First-principles data

orthorhombic Ge₂SeS (space group Pmc2₁, orthorhombic) by phonons at Γ and the response to a field (r2SCAN+rVV10) -> zero-frequency dielectric constant ε(0) given to AMSET 19.4, effective POP energy 28 meV
trigonal SrZnO₂ (space group P3₁21, trigonal), hole carriers by HSE06 + spin-orbit coupling -> (PF/τ)_max (300 K) 17 ×10¹⁰ W/(m K² s), (PF/τ)_max (600 K) 25 ×10¹⁰ W/(m K² s), (PF/τ)_max (900 K) 26 ×10¹⁰ W/(m K² s)
SrAgAl (space group Pnma) by DFT-r2SCAN -> mean Sr Bader volume 20.1 Å3, mean Ag Bader volume 31.8 Å3, mean Al Bader volume 22.1 Å3
orthorhombic LuIrSi (space group Pnma, orthorhombic) by DFT-r2SCAN -> electronic DOS at the Fermi energy 0.28 per eV per atom
2D heterostructure MoSSe/ZrSe₂ by r2SCAN+rVV10 with HSE06 band edges -> band offset CBM(MoSSe) − CBM(ZrSe₂) 1.218 eV
orthorhombic AcPuPO₂ (space group Cmcm, orthorhombic) by DFT-r2SCAN -> calculated minimum direct band gap 0.43 eV, calculated band gap in the presence of spin-orbit coupling 0.20 eV
Rb2InBiBr6 (space group Fm-3m) by evGW0@r2SCAN -> strong-absorption onset (α = 10 μm⁻¹) 2.419 eV, R(589 nm) 20.51 %, n(589 nm) 2.595, k (589 nm) 0.366, n(193 nm) 1.501, k (193 nm) 0.846
Au8In2SnPbSb4 (space group Cmmm), +3% shear strain between [100] and [010] by r2SCAN+SOC -> electronic DOS in a window of about ±0.4 eV centered on the Fermi energy 0.411 states/eV per atom
Ba2InSn2 (space group C2/m) by DFT-r2SCAN -> stiffness matrix element C46 -2.6 GPa
triclinic Na₂S₂O₇ (space group P-1, triclinic) by DFT-r2SCAN -> stiffness matrix element C24 -8.4 GPa, stiffness matrix element C25 -0.6 GPa, stiffness matrix element C26 -3.0 GPa, stiffness matrix element C34 -6.4 GPa, stiffness matrix element C35 3.4 GPa, stiffness matrix element C36 -5.9 GPa
rhombohedral CaBiO₃ (space group R3, rhombohedral) by DFT-r2SCAN -> volume 14.8 Å³ per atom
orthorhombic Sr₂AuZn (space group Amm2, orthorhombic) by SCAN (remark: doubtful: it includes the strain energy of another functional's geometry) -> E_f -0.60 eV per atom
ferroelectric Sn₂P₂S₆, hole carriers by r2SCAN + spin-orbit coupling -> (PF/τ)_max (300 K) 16 ×10¹⁰ W/(m K² s), (PF/τ)_max (600 K) 26 ×10¹⁰ W/(m K² s), (PF/τ)_max (900 K) 28 ×10¹⁰ W/(m K² s)
tetragonal ZrSiO₄ (space group I4₁/amd, tetragonal), N_O–N_O pair by PBE0 (remark: N_O–N_O(+4) may not be converged; the host may rearrange around N_O–N_O(+3); the host may rearrange around N_O–N_O(+4)) -> (4+/3+) defect level above the top of the valence band 1.12 eV
cubic HfZrRu₂ (space group Fm-3m, cubic), (211) surface plane by DFT-r2SCAN -> E_surf 2.57 J/m²
orthorhombic C₈H₈Cl₄N₄Zn (space group Cmcm, orthorhombic) by r2SCAN+rVV10 -> band-gap shift per unit pressure -69.5 meV/GPa, calculated ∂Eg/∂(ln V) 1.33 eV, calculated aV (lowest direct gap) 1.30 eV, bulk modulus −V(∂P/∂V) 19.1 GPa
tetragonal V₅Ge₂B (space group I4/mcm, tetragonal), (411) surface plane by DFT-r2SCAN -> E_surf 2.37 J/m²
monoclinic Hf₂VS₄Te₂ (space group C2/m, monoclinic), two-dimensional crystal, number of layers: 1 by PBEsol+DMFT -> highest long-lived on-site d-electron moment in the paramagnetic (PM) phase 1.840 Bohr magnetons, maximum equal-time d-shell moment 2.323 Bohr magnetons, quasiparticle mass enhancement 3.109
V2O3(SeO3)2 (space group P21/c) by r2SCAN+rVV10 shifted to the HSE06 gap -> energy at which direct absorption first reaches 1 per micrometre 3.45 eV, calculated onset energy in excess of the band gap Eg 0.14 eV, energy at which direct absorption first reaches 10 per micrometre 3.53 eV, 589 nm absorption coefficient due to k-conserving transitions 0.00 per μm, theoretical maximum power conversion efficiency of a 0.5 μm thick solar cell from direct absorption 1.5 %
monoclinic K₂CoO₂ (space group P2₁/c, monoclinic) by r2SCAN+U -> distance between the nearest cobalt and oxygen atoms 1.77 Å, distance between the nearest potassium and oxygen atoms 2.60 Å
triclinic C₁₈H₁₂Br₂N₂Pd (space group P-1, triclinic) by r2SCAN+rVV10 -> E_above_hull 223 meV/atom, crystal binding energy relative to isolated atoms 5.27 eV per atom, mass density 2.22 g/cm³
rhombohedral CS₁₄ (space group R-3m, rhombohedral), pressurized to 4 GPa by DFT (LDA) -> calculated Eg^dir 2.233 eV
AgIrRh4Ni2Al8 (space group Imm2) by SOGGA -> volume 13.1 Å³ per atom
monoclinic Sc₈AgGa₂ (space group C2/m, monoclinic) by DFT-r2SCAN (remark: without LO-TO splitting) -> top zone-centre optical mode 246 cm-1
hexagonal ScAuAl (space group P-62c, hexagonal) by DFT-HSE06 -> calculated E_gap 0.00 eV
trigonal CaCu₂Se₂ (space group P-3m1, trigonal), at the lattice parameters of CaCu₂S₂ by HSE12s -> electron effective mass 0.19 m_0
tetragonal FeRh₃Al₂ (space group P4/mmm, tetragonal), under uniaxial strain of -1.5% in the [100] direction by DFT-HSE06 -> electronic DOS in a window of about ±0.2 eV centered on the Fermi energy 0.197 states/eV per atom, spin polarization near EF -17.10 %, highest spin magnetic moment among all atomic sites 3.673 Bohr magnetons, strain energy per atom -1.875 meV/atom, uniaxial stress (tension positive) -3.027 GPa
tetragonal Sc₃Cu₂Zn (space group P4/mmm, tetragonal) by rMS-RPBEl -> calculated E_gap 0.00 eV
tetragonal AcC₂ (space group I4/mmm, tetragonal) by DFT-r2SCAN -> total magnetic moment per atom 0.00 μ_B/atom
tetragonal V₅Cr₄Zn (space group P4/mmm, tetragonal), (101) surface plane, 11.4-Å-thick slab by DFT-HSE06 -> vacuum work function 3.70 eV
tetragonal TmCrO₄ (space group I4₁22, tetragonal) by r2SCAN+U -> hole effective density of states (Nv) at 300 K 5.1e+20 cm^-3, splitting between the top valence band and the next same-spin band 0.00 eV, energy separation between the spin-up and spin-down valence-band maxima 2.07 eV
Rb2Na2P2Se6 (space group C2/m) by r2SCAN+rVV10 -> electron effective mass 0.82 m_0